| compound | space group | system | functional | remark | result |
|---|---|---|---|---|---|
| Ba-Pd-Ga compound BaPd2Ga | P63/mmc, No. 194 | (10-10)-oriented surface, 7.6 Å film | DFT-r2SCAN | - | surface energy 1.08 J/m2 |
| Sc-Au-Zn compound ScAu8Zn2 | C2/m, No. 12 | - | DFT-r2SCAN | - | plasma frequency 4.72 eV; rms Fermi velocity 8.13 ×10⁵ m/s; resistivity times mean free path 18.9 ×10⁻¹⁶ Ω m²; lowest plasma frequency 4.29 eV; highest plasma frequency 4.93 eV; resistivity times mean free path along best axis 17.5 ×10⁻¹⁶ Ω m² |
| InGa2N3 | Cmc21 | C on N's site, site 4a at 0 0.19 0.59, in equilibrium with the phases into which the crystal would decompose | r²SCAN with HSE06 band edges | - | formation energy with Fermi level at valence band top (charge +1) 3.45 eV; formation energy with Fermi level at valence band top (charge 0) 3.37 eV; formation energy with Fermi level at valence band top (charge -1) 4.36 eV |
| HI | C2/c | - | r²SCAN+rVV10 | - | electrons per atom (filled shells, H 1s) 0.7; band centre from the valence band top (filled shells, H 1s) -4.53 eV; electrons per atom (filled shells, I 5p) 5.1; band centre from the valence band top (filled shells, I 5p) -1.68 eV |
| SnSi2 | I41/amd | - | DFT-r2SCAN | - | lowest optical phonon at the zone centre (negative if imaginary) 77.09 cm⁻¹; mean lattice thermal conductivity at 300 K 46.32 W/(m K); lattice thermal conductivity across the c axis at 300 K 53.48 W/(m K); lattice thermal conductivity along the c axis at 300 K 32.00 W/(m K); mean lattice thermal conductivity at 300 K with a single isotope of each element 54.18 W/(m K) |
| ordered ZnSe0.5S0.5 | I-42d, No. 122 | - | DFT-r2SCAN | - | formation energy -0.91 eV/atom |
| Y-Ta-Ru compound YTaRu2 | Fm-3m, No. 225 | - | Eliashberg theory (on r²SCAN's linear response, with PBEsol's spin-orbit correction) | - | Sommerfeld coefficient γ in r2SCAN, with any correction for spin-orbit coupling 1.43 mJ/(mol K²); superconducting temperature by anisotropic Eliashberg theory in r2SCAN, with any correction for spin-orbit coupling 0.0 K; electron-phonon coupling λ in r2SCAN, with any correction for spin-orbit coupling 0.10; superconducting temperature by isotropic Eliashberg theory in r2SCAN, with any correction for spin-orbit coupling 0.0 K; product of λ and the phonons' mean square energy 34.4 meV²; logarithmic mean energy of the phonons that couple in r2SCAN, with any correction for spin-orbit coupling 16.5 meV |
| NaDySe2 | R-3m | As on Se's site | the study of a defect in HSE06 (on r²SCAN+rVV10's structures) | 4f levels left out | defect's donor level by HSE06, below the conduction-band bottom 2.22 eV; defect's acceptor level by HSE06, above the valence-band top 0.88 eV; defect's deepest level by HSE06, from the nearer band edge 0.88 eV |